DFT results

Compound & Space group & Case & Theory & Remark & Result \\
\hline
SrZn2O3 & Immm, no. 71 & p-type conduction & HSE06+SOC & - & (S²σ/τ)_max at T = 300 K 21 ×10¹⁰ W/(m K² s); (S²σ/τ)_max at T = 600 K 44 ×10¹⁰ W/(m K² s); (S²σ/τ)_max at T = 900 K 65 ×10¹⁰ W/(m K² s) \\
NaZnHgGaO4 & I-4 & - & r²SCAN0 & - & computed energy gap 3.0 eV \\
Cs2TiIBr4Cl & I4mm, no. 107 & - & DFT-LDA & - & alloy formation enthalpy from the I4/mmm parent compounds Cs2TiBr4Cl2 and Cs2TiI2Br4 5.874 meV atom⁻¹ \\
CuCdF4 & I4/mcm, no. 140 & - & r²SCAN+U & - & E_f -2.2 eV atom⁻¹ \\
BaSrCa2O2S2 & P3m1, no. 156 & - & HSE06 hybrid DFT & - & volume 25 Å3/atom \\
CsDyBeTe3(011) surface & Cmcm, no. 63 & - & r²SCAN+rVV10 & - & surface energy γ 0.4 J m⁻² \\
BaCaMgSbP & Cmc2_1, no. 36 & vacancy on the P sublattice & HSE06 hybrid DFT & - & (+/2+) double donor level above the valence band 0.20 eV; (+/2+) double donor level below the conduction band 1.10 eV; (0/+) donor level above the valence band 1.14 eV; (0/+) donor level below the conduction band 0.16 eV \\
La4AsPS2 & P2/m, no. 10 & - & r²SCAN+rVV10 & - & Vzz(As) 1.19 ×10²¹ V/m²; EFG asymmetry (As) 0.01; modulus of the arsenic nuclear quadrupole coupling e²Qq/h 8.92 MHz; highest-frequency As NQR line 4.46 MHz; Vzz(P) 0.49 ×10²¹ V/m²; EFG asymmetry (P) 0.02 \\
InGa2As3 & C222, no. 21 & using the InGa2P3 cell parameters & MN12-SX & - & computed energy gap 1.4 eV \\
Ba2ScAsO6 & Fm-3m, no. 225 & at 300 kelvin & r2SCAN meta-GGA & - & ω at 50% κph accumulation 71 cm⁻¹; ω at 90% κph accumulation 207 cm⁻¹ \\
MgSc2O4(111) surface & Fd-3m, no. 227 & terminated by half a layer of Sc over Mg, from the bulk band edges & r2SCAN meta-GGA & - & CBM depth below vacuum 0.1 eV \\
Cd3BeSe4 & P-43m, no. 215 & p-type conduction & r²SCAN+SOC & - & highest power factor normalised by the relaxation time at 300 K with a Seebeck coefficient of magnitude no less than 100 microvolts per K 12 ×10¹⁰ W/(m K² s) \\
potassium tetrasilicate & P6_3/m, no. 176 & - & PBE0 & - & computed Eg^dir 7.71 eV \\
Hf2AsN & R3m & - & r2SCAN meta-GGA & - & 5d orbital population per Hf atom (occupied states) 2.7; normalized first moment of the occupied Hf 5d projected density of states about EF -3.70 eV; 4s orbital population per As atom (occupied states) 1.5; normalized first moment of the occupied As 4s projected density of states about EF -11.98 eV; 4p orbital population per As atom (occupied states) 3.7; normalized first moment of the occupied As 4p projected density of states about EF -3.78 eV \\
Mg3Ag4Al2 & C2/m & - & r2SCAN meta-GGA & - & mean atoms-in-molecules (AIM) basin volume for Mg 6.3 Å³; mean atoms-in-molecules (AIM) basin volume for Ag 27.6 Å³; mean atoms-in-molecules (AIM) basin volume for Al 15.8 Å³ \\
GdCoC & P42/mmc & (101) surface, ending in half a plane of Co over Gd & r2SCAN meta-GGA & - & magnetic moment within the atomic spheres of the uppermost Co atoms 1.44 μ_B; magnetic moment within the atomic spheres of the uppermost Gd atoms 6.94 μ_B \\
Mg8IrBi2 & C2/m, no. 12 & - & r2SCAN meta-GGA & - & E_f -0.2 eV atom⁻¹ \\
orthorhombic indium monosulfide & Pnnm, no. 58 & - & AMSET without the carriers' screening of phonons (r²SCAN's bands fitted to HSE06's, with spin-orbit coupling) & - & AMSET hole drift mobility at T = 600 K 24 cm² V⁻¹ s⁻¹; (S²σ)_max for hole doping (AMSET, T = 600 K) 6.8 μW/(cm K²); AMSET-predicted Seebeck coefficient α at nh = 10¹⁹ cm⁻³ and T = 600 K 333 μV/K; maximum p-type thermoelectric figure of merit at 600 K (assumed κL) 0.33; AMSET hole mobility along the second-best axis at 600 K 27 cm² V⁻¹ s⁻¹; 1/τ_POP (holes, pure crystal, 600 K) 141.4 per ps \\
Mg3Ga4 & Immm, no. 71 & - & r2SCAN meta-GGA & elastically unstable & density ρ 4.53 g/cm³ \\
palladium ditelluride & Pnma, no. 62 & - & r²SCAN+rVV10 & - & Pd 4d PDOS at EF (states/eV/Pd atom) 0.29; Te 5s PDOS at EF (states/eV/Te atom) 0.034; Te 5p PDOS at EF (states/eV/Te atom) 0.42 \\
AgCd2InS4 & I-42m, no. 121 & -1.5% (001) biaxial strain & HSE06 hybrid DFT & - & computed energy gap 1.8 eV \\
Sr2Au4ZnSi3 & P-4m2, no. 115 & - & r2SCAN meta-GGA & - & ε′(633 nm) -1.7; imaginary relative permittivity (2nk) at 633 nm 17 \\
Zn3GeP2Se2 & P-4m2, no. 115 & temperature: 300 & r²SCAN+rVV10 & - & lattice thermal conductivity κL in the c direction at 300 K from the phonon BTE with the r2SCAN functional 12.84 W/m-K \\
PbGe9Si2 & P3m1, no. 156 & - & PET-MAD-S 1.6 (machine-learned potential) & - & polycrystalline shear modulus in the Voigt-Reuss-Hill approximation 34.81 GPa; Young's modulus (Voigt–Reuss–Hill average) 87.64 GPa; single-crystal elastic constant C11 109.0 GPa; single-crystal elastic constant C12 38.19 GPa; single-crystal elastic constant C13 29.85 GPa; single-crystal elastic constant C33 132.7 GPa \\
La2NiO3F2 & Cccm, no. 66 & - & r²SCAN+U & - & modulus of the nickel nuclear quadrupole coupling e²Qq/h 43.2 MHz; highest-frequency Ni NQR line 21.6 MHz; Vzz(F) 3.42 ×10²¹ V/m²; EFG asymmetry (F) 0.64 \\
Na2MgSnSe4 & I-4, no. 82 & P = 1 GPa & r2SCAN meta-GGA & - & lowest optical phonon frequency at Γ (imaginary shown as negative) 56.88 cm⁻¹ \\
TiNi7 & Fm-3m, no. 225 & - & r2SCAN meta-GGA & - & Ti 3d PDOS at EF (states/eV/Ti atom) 0.34; Ni 3d PDOS at EF (states/eV/Ni atom) 1.09 \\
Rb3ZnB5O10 & P2_1/c, no. 14 & - & r2SCAN meta-GGA & - & hull distance 0.0 meV atom⁻¹; cohesion energy 5.76 eV atom⁻¹; density ρ 3.21 g/cm³ \\
a-La-Hf-Ba-O (cation ratio La:Hf:Ba = 66:22:12) & - & - & r2SCAN meta-GGA & a learned potential made the glass & static dielectric constant 22.804 \\
cuprous oxide & Cmcm, no. 63 & free carriers (electrons) & HSE06+SOC & - & Seebeck coefficient at 300 K and a carrier concentration of 1e+18 cm⁻³ -522 μV/K; Seebeck coefficient at 300 K and a carrier concentration of 1e+19 cm⁻³ -325 μV/K; Seebeck coefficient at 300 K and a carrier concentration of 1e+20 cm⁻³ -139 μV/K; Seebeck coefficient at 300 K and a carrier concentration of 1e+21 cm⁻³ -32 μV/K \\
ZnInGaO4 & R3m & Zr on Zn's site, in the growth that favours it most & r²SCAN with HSE06 band edges & further charges may be stable & formation energy with the Fermi level at midgap -1.63 eV \\
HgAl2S2 & R-3m, no. 166 & - & HSE06 hybrid DFT & - & computed energy gap 1.1 eV \\